When CaZrNb2O8 (I-4m2) is calculated with r²SCAN, the conventional cell volume is 332.8 Å³ and the number of formula units Z is 2. We ran r²SCAN on strontium nickel iridium antimonide (SrNiIrSb<sub>2</sub>) (P4/nmm) and found that its conventional cell volume (Z = 2) is 216.8 Å³. When Ti6TeSe5 (Cmm2) is calculated with r2SCAN+D3(BJ), the conventional cell volume is 454.4 Å³ and the number of formula units Z is 2. We ran r²SCAN on TaNbPtAu intermetallic (P4mm) and found that its conventional cell volume (4 atoms) is 68.76 Å³. When bismuth indium oxide (Bi<sub>3</sub>InO) (Pm-3m) is calculated with MACE-MPA-0 (machine-learned potential), the conventional cell volume is 130.8 Å³, the number of atoms in the cell is 5 and the volume per atom is 26.16 Å³. When TiW7 (P4/mmm) is calculated with BEEF-vdW, the conventional cell volume is 128.8 Å³ and the number of atoms in the cell is 8. We ran r²SCAN on Cs<sub>2</sub>NaInBr<sub>2</sub>Cl<sub>4</sub> (I4/mmm) and found that its conventional cell volume (20 atoms) is 627.7 Å³. We ran MACE-MPA-0 (machine-learned potential) on Ta<sub>3</sub>W<sub>3</sub>Mo intermetallic (R3m) and found that its conventional cell volume (hexagonal axes, Z = 3) is 353.7 Å³. When PuBrCl<sub>2</sub> (Cc) is calculated with r2SCAN+rVV10, the conventional cell volume (16 atoms) is 519.7 Å³. When Hg (P6<sub>3</sub>/mmc) is calculated with r2SCAN+D3(BJ)-ATM, the conventional cell volume (2 atoms) is 52.23 Å³ and the volume per atom is 26.11 Å³. When MgAl4 (I4/m) is calculated with r2SCAN+D4, the conventional cell volume (10 atoms) is 168.6 Å³. We ran MACE-MPA-0 (machine-learned potential) on YbAs (Fm-3m) and found that its conventional cell volume is 214.6 Å³, its number of formula units Z is 4 and its volume per atom is 26.83 Å³. When ScMnPt<sub>2</sub> intermetallic (I4/mmm) is calculated with HSE, the conventional cell volume is 130.2 Å³, the number of atoms in the cell is 8 and the volume per atom is 16.28 Å³. When Hf<sub>2</sub>NbRh<sub>5</sub> intermetallic (Pbam) is calculated with r²SCAN, the conventional cell volume (16 atoms) is 254.2 Å³. We ran WC on Ba<sub>3</sub>Hf<sub>3</sub>Sb<sub>2</sub>P<sub>4</sub> (P-1) and found that its conventional cell volume (Z = 1) is 311.6 Å³. When lithium silver sulfide (LiAgS) (F-43m) is calculated with r²SCAN, the conventional cell volume is 212.8 Å³, the number of formula units Z is 4 and the volume per atom is 17.74 Å³. When uranium hafnium zirconium nitride (UHfZr<sub>2</sub>N<sub>4</sub>) (R3m) is calculated with r²SCAN, the conventional cell volume (hexagonal axes, Z = 3) is 301.4 Å³. We ran r²SCAN on ordered La<sub>2</sub>Ni<sub>3</sub>RhSi<sub>0.5</sub>Ge<sub>3.5</sub> (I-42m) and found that its conventional cell volume (40 atoms) is 691.0 Å³. When magnesium manganese arsenide (MgMn<sub>2</sub>As<sub>2</sub>) (P-4m2) is calculated with r²SCAN, the conventional cell volume (Z = 4) is 434.2 Å³. We ran r2SCAN+rVV10 on C<sub>7</sub>H<sub>7</sub>Cl<sub>2</sub>CuNO (P-1) and found that its conventional cell volume (38 atoms) is 413.1 Å³ and its volume per atom is 10.87 Å³. We ran GGA-PBEsol on CSi<sub>7</sub> (P-4m2) and found that its conventional cell volume is 138.1 Å³ and its number of atoms in the cell is 8. We ran r²SCAN on In<sub>5</sub>B<sub>3</sub>As<sub>5</sub>Sb<sub>3</sub> (R3m) and found that its conventional cell volume (hexagonal axes, 48 atoms) is 1209 Å³. When bismuth antimonide (BiSb) (R3m) is calculated with rSCAN, the conventional cell volume (hexagonal axes) is 206.6 Å³, the number of formula units Z is 3 and the volume per atom is 34.44 Å³. When POBr<sub>2</sub>F (P2<sub>1</sub>/c) is calculated with HSE06+D3, the conventional cell volume (Z = 4) is 476.8 Å³ and the volume per atom is 23.84 Å³.